DFT results

compound; symmetry; system; theory; result
SrLa2WO7; P2_1/c; -; r2SCAN shifted to the HSE06 gap; "onset of direct absorption at 1 per μm 4.60 eV; calculated onset above band gap 0.09 eV; onset of direct absorption at 10 per μm 4.86 eV; direct absorption at 589 nm 0.00 per μm; efficiency of an ideal solar cell 0.5 μm thick by direct absorption 0.0 %"
Ga3AlO6; R-3; Mg-on-Ga substitution, multiplicity 6, Wyckoff letter c, fractional position 0, 0, 0.18; r2SCAN with HSE06 band edges; "zero phonon line (electron capture at charge 0) 3.98 eV; relaxation energy (electron capture at charge 0) 1.44 eV; mean phonon energy (electron capture at charge 0) 60 meV; lower bound on the Huang Rhys factor (electron capture at charge 0) 24.0; classical barrier to nonradiative capture (electron capture at charge 0) 1.13 eV; emission peak if radiative (electron capture at charge 0) 2.54 eV"